First-principles data

## Ba2InRuO6 [P-3m1]
r2SCAN results
CBM effective mass: 4.50 m0

## CuLaTeS [#14]
HSE06 with spin-orbit coupling where it matters, over all directions results
CBM effective mass: 0.40 m0

## ordered Na0.5Li0.5PrTe2 [#10]
r²SCAN+rVV10 results
CBM effective mass: 0.43 m0

## BaSrIrNiO6 [F-43m]
r2SCAN results
remark: doubtful
CBM effective mass: 5.20 m0

## CaGeO3 wollastonite [P-1], +0.8% biaxial strain in the (001) plane
r2SCAN results
CBM effective mass: 0.45 m0

## ScBiF6 [#148]
r2SCAN results
CBM effective mass: 1.10 m0

## Pb5SrTe6 [#12], +1.5% biaxial strain in the (001) plane
PBEsol results
CBM effective mass: 0.18 m0

## ordered MgI0.5Cl1.5 [#164]
r²SCAN+rVV10 results
CBM effective mass: 0.37 m0